Computed values

formula, symmetry, theory, density of states at the Fermi level [per eV per atom]
Mg5Ga4, C2/m, DFT (r2SCAN), 0.38
Ti5VIr6, Immm, DFT (r2SCAN), 0.42
tetragonal SrCaMg, No. 107, DFT (r2SCAN), 1.18
Hf3Ru5B2, P4/mbm, DFT (r2SCAN), 0.59
tetragonal La2Ni4RhGe3, No. 115, DFT (r2SCAN), 0.83
tetragonal TiMoAl2, No. 123, DFT (r2SCAN), 0.56
orthorhombic Cu3Si (tricopper silicide), No. 59, DFT (r2SCAN), 0.24
La6Cu6O17, P312, DFT (r2SCAN), 0.14
tetragonal NbV2Pt, No. 131, DFT (r2SCAN), 0.87
HfTaMn, Imma, DFT (r2SCAN), 0.78
Ag8ZnAl4, C2/m, DFT (r2SCAN), 0.26
orthorhombic HfTiW, No. 74, DFT (r2SCAN), 1.57
La2Pd4Pt2Ge, I4/mmm, DFT (r2SCAN), 0.34
V2MoRu, Fm-3m, DFT (r2SCAN), 0.34
hexagonal Tm2Ni12P7, No. 174, DFT (r2SCAN), 0.47
monoclinic AgSn2Sb2, No. 12, r2SCAN+rVV10, 0.33
rhombohedral NbFe3, No. 166, DFT (r2SCAN), 1.02
orthorhombic Mg2VGa3, No. 63, DFT (r2SCAN), 0.38
cubic Ag5Zn8, No. 217, DFT (r2SCAN), 0.13
tetragonal Zr4Fe5Al, No. 123, DFT (r2SCAN), 0.35
Sc5Ni9Si7, P-6, DFT (r2SCAN), 0.32
tetragonal PuS2 (plutonium disulfide), No. 129, DFT (r2SCAN), 0.34
rhombohedral NiPtO2, No. 166, r2SCAN+U, 0.35
monoclinic Y6SnBi2Te3, No. 12, r2SCAN+rVV10, 0.31
orthorhombic PdAgGa4, No. 70, DFT (r2SCAN), 0.33
CaLaPd2, Pmc21, DFT (r2SCAN), 0.64
Mg3Zn11, Immm, DFT (r2SCAN), 0.26
rhombohedral Fe3SnGe, No. 166, DFT (r2SCAN), 0.62
Ag2Au9Sb, P4/mmm, DFT (r2SCAN), 0.28
orthorhombic Sc3Rh2Ga9, No. 71, DFT (r2SCAN), 0.31
tetragonal BaRh2Sn2, No. 129, DFT (r2SCAN), 0.67
tetragonal FeNiRh6, No. 123, DFT (r2SCAN), 1.00